First-principles data

r2SCAN meta-GGA predicts that MgGa2C2 in P21/m has a cell volume per atom of 15.5 Å³ per atom.
r2SCAN+rVV10 with HSE06 band edges gives the $\mathrm{K_{Ba}}$ defect in BaCa$_{5}$Te$_{6}$ in C2/m, no. 12 (under the most favorable growth conditions for the defect) a formation energy in the 0 charge state with the Fermi level at the valence band maximum of 0.71 eV and a formation energy in the -1 charge state with the Fermi level at the valence band maximum of 0.76 eV.
r2SCAN meta-GGA predicts that Sr2Au4Zn2Ga in I4/mmm has a calculated fundamental gap including spin–orbit effects of 0.00 eV.
HSE06 hybrid DFT predicts that PdCu$_{5}$ in Cmmm, no. 65 has a cell volume per atom of 12.5 Å³ per atom.
DFT (PBEsol) predicts that BaSrTa$_{4}$O$_{12}$ in P2/m, no. 10 (remark: doubtful: the cell and its end members may not have kept one structure) has a formation energy referenced to the Pbam phases of BaTa$_{2}$O$_{6}$ and SrTa$_{2}$O$_{6}$ of 3.640 meV atom⁻¹.
r2SCAN meta-GGA predicts that thiospinel CoRh2S4 in Fd-3m has a calculated lowest direct bandgap of 0.57 eV.
r2SCAN meta-GGA gives Y2V4Si3C3 in C2/c an avg. Bader charge (Y) of 1.63 e, an avg. Bader charge (V) of 1.25 e, an avg. Bader charge (Si) of -0.95 e and an avg. Bader charge (C) of -1.80 e.
r2SCAN meta-GGA gives SrNiZnGe$_{2}$ in I-4m2, no. 119 a main component V$_{zz}$ of the EFG tensor at Sr of 0.48 ×10²¹ V/m², an electric field gradient asymmetry η at the strontium nucleus of 0.00, a magnitude of the Sr quadrupole coupling constant of 3.56 MHz, a Sr NQR frequency ν$_{NQR}$ (highest line) of 0.594 MHz, a main component V$_{zz}$ of the EFG tensor at Ni of 1.06 ×10²¹ V/m² and an electric field gradient asymmetry η at the nickel nucleus of 0.00.